compound, space group, theory, mean Bader basin volume (Co) [Å³], mean Bader basin volume (Pd) [Å³], mean Bader basin volume (Ta) [Å³], mean Bader basin volume (Se) [Å³]
Co2PdTa4Se12, C2/m, r2SCAN+rVV10, 11.2, 18.6, 13.0, 26.1